{"formula": "tetragonal Sc3CuO", "sg": "P4/mbm, #127", "xc": "DFT-r2SCAN", "unit cell volume [Å³]": 160.4, "number of formula units Z": 2, "volume per atom [Å³]": 16.04}
{"formula": "Cd4SeS2Te", "sg": "Cm", "xc": "r2SCAN+D3(BJ)-ATM", "unit cell volume (16 atoms) [Å³]": 450.9}
{"formula": "trigonal Nb3TiC2Sn2", "sg": "P3m1, #156", "xc": "TM", "unit cell volume (Z = 1) [Å³]": 122.8}
{"formula": "triclinic K2BaCrCl6", "sg": "P-1, #2", "xc": "r2SCAN+rVV10", "unit cell volume (20 atoms) [Å³]": 552.6}
{"formula": "rhombohedral Li2Ag5F", "sg": "R-3m, #166", "xc": "r2SCAN+rVV10", "unit cell volume (hexagonal axes) [Å³]": 694.6, "number of atoms in the cell": 48, "volume per atom [Å³]": 14.47}
{"formula": "Pb2Si2GeC3", "sg": "Fmm2", "xc": "DFT-PBEsol", "unit cell volume [Å³]": 529.9, "number of atoms in the cell": 32, "volume per atom [Å³]": 16.56}
{"formula": "Ir2Ni6GeSi7", "sg": "Pm", "xc": "DFT-r2SCAN", "unit cell volume (16 atoms) [Å³]": 204.4, "volume per atom [Å³]": 12.77}
{"formula": "orthorhombic Hf4Fe4Ir2Rh2AlIn3", "sg": "Fmm2, #42", "xc": "PET-OMat-S (machine-learned potential)", "unit cell volume (64 atoms) [Å³]": 1010, "volume per atom [Å³]": 15.78}